{"compound": "K5Na3S4", "space_group": "P-43m", "method": "DFT-HSE06", "remark": "doubtful: it includes the strain energy of another functional's geometry", "alloy formation enthalpy from the Fm-3m parent compounds Na2S and K2S [meV/atom]": 50.43}